Simulation summary

With HSE06, we obtain for LuNbN₂ (P6₃/mmc) a cell volume V (Z = 2) of 92.50 Å³.